Simulation summary

Formula, Symmetry, Theory, Remark, Result
cubic Cs2CaMnCl6, "Fm-3m, #225", r2SCAN+U+rVV10, -, 5p-projected electron count per Cs site in the occupied bands 6.0; occupied Cs 5p band center relative to the valence band maximum -6.32 eV; 3d-projected electron count per Mn site in the occupied bands 5.2; occupied Mn 3d band center relative to the valence band maximum -2.40 eV; 3p-projected electron count per Cl site in the occupied bands 5.7; occupied Cl 3p band center relative to the valence band maximum -1.68 eV
YSi2(10-11) (P6/mmm)/Ca3Ti2O7(110) (Cmc21) stack, -, r2SCAN+rVV10, this method failed a lab check: work of separation, work of separation 0.975 J/m2